DFT results

ZnCd3S4 (P-43m) by DFT (PBE) => unit cell volume 194.6 Å³, number of formula units Z 1, volume per atom 24.33 Å³
BaCu3Si2 (Cmcm) by DFT (r2SCAN) => unit cell volume (Z = 4) 409.2 Å³, volume per atom 17.05 Å³
BaSrZr2O6 (P4/mmm) by DFT (PBE) => unit cell volume (10 atoms) 148.8 Å³
ThHf2N2 (R-3m) by DFT (r2SCAN) => unit cell volume (hexagonal axes) 242.7 Å³, number of atoms in the cell 15
W2CTa (R-3m) by DFT (r2SCAN) => unit cell volume (hexagonal axes, 12 atoms) 168.5 Å³
Sb (Fm-3m) by PBE+D3(BJ) => unit cell volume (4 atoms) 103.8 Å³, volume per atom 25.95 Å³
BaHSBr (P63mc) by r²SCAN+D3(BJ)-ATM => unit cell volume 234.4 Å³, number of formula units Z 2
AuGa2 (Fm-3m) by DFT (PBEsol) => unit cell volume 225.0 Å³, number of atoms in the cell 12
In4PNSb2 (Pmm2) by PET-OMat-S (machine-learned potential) => unit cell volume (Z = 1) 222.1 Å³, volume per atom 27.77 Å³
Ni3CdZn2Al12 (I41/amd) by DFT (r2SCAN) => unit cell volume 1185 Å³, number of atoms in the cell 72
CaAgBi2 (P4/nmm) by DFT-LDA => unit cell volume 203.9 Å³, number of formula units Z 2
MgCu3S3Se (Pm) by DFT (PBE) => unit cell volume 158.8 Å³, number of atoms in the cell 8
Ca3MgN2 (C2/m) by r²SCAN+rVV10 => unit cell volume 523.0 Å³, number of formula units Z 4
Hf2CuH2 (I4/mmm) by r²SCAN+SOC => unit cell volume (Z = 2) 119.0 Å³
MnSiN2 (manganese silicon nitride) (Pna21) by DFT (PBE) => unit cell volume 171.7 Å³, number of formula units Z 4
AuCrO2 (R-3m) by rSCAN (remark: not the ground state) => unit cell volume (hexagonal axes, Z = 3) 144.3 Å³
Nb3CrN3 (Immm) by DFT-LDA => unit cell volume (Z = 2) 149.9 Å³, volume per atom 10.71 Å³
LiPtAgGa (F-43m) by MACE-MPA-0 (machine-learned potential) => unit cell volume 248.4 Å³, number of formula units Z 4
Ta4Cr3WN4 (I4mm) by DFT (r2SCAN) => unit cell volume 273.2 Å³, number of formula units Z 2
Hf2TaVCr8 (P-4m2) by MACE-MPA-0 (machine-learned potential) => unit cell volume (Z = 1) 170.6 Å³
GeHf3C3Sn (Amm2) by hybrid DFT (HSE06) => unit cell volume (16 atoms) 296.8 Å³
GaGeTe3 (Cmc21) by r²SCAN+rVV10 => unit cell volume 593.2 Å³, number of atoms in the cell 20
CoNiSb (Cmcm) by DFT (r2SCAN) => unit cell volume (12 atoms) 169.3 Å³
zircon-type hafnium orthosilicate by MACE-MPA-0 (machine-learned potential) => unit cell volume 264.1 Å³, number of formula units Z 4
YSc2Ti3B12 (P6/mmm) by DFT (r2SCAN) => unit cell volume 172.4 Å³, number of atoms in the cell 18
GaBP2 (P3m1) by revPBE => unit cell volume 66.24 Å³, number of atoms in the cell 4
Ba3Sn2Bi3 (C2/m) by r²SCAN+rVV10 => unit cell volume (16 atoms) 599.5 Å³, volume per atom 37.47 Å³
Np2Pt3Si4 (Amm2) by DFT (r2SCAN) => unit cell volume 651.6 Å³, number of formula units Z 4, volume per atom 18.10 Å³
NaLaRu2O6 (P4/mmm) by DFT (PBE) => unit cell volume (10 atoms) 121.3 Å³
NaSrAg (Cmcm) by DFT (r2SCAN) => unit cell volume (12 atoms) 413.2 Å³
LiAgCuMg4In2AlS10 (P1) by DFT (r2SCAN) => unit cell volume 441.4 Å³, number of formula units Z 1
Nb2Ru (I4/mmm) by MACE-MPA-0 (machine-learned potential) => unit cell volume 99.66 Å³, number of formula units Z 2